Computed values

PBEsol+D3(BJ) gives tetragonal LaAgTe (P4/nmm, No. 129) (remark: doubtful: it includes the strain energy of another functional's geometry) a ΔHf of -0.78 eV per atom.